Computed values

HfZr2C3 (P-3m1, no. 164), lattice parameters set to Zr2TiC3 values
functional: GGA-PBEsol
remark: doubtful
in-plane Drude plasma frequency: 3.322 eV

3R-CaSi2 (R-3m, no. 166)
functional: r²SCAN
remark: doubtful
in-plane Drude plasma frequency: 1.818 eV

BaSi2 (P-3m1), on the lattice of CaSi2
functional: GGA-PBEsol
remark: doubtful
in-plane Drude plasma frequency: 4.849 eV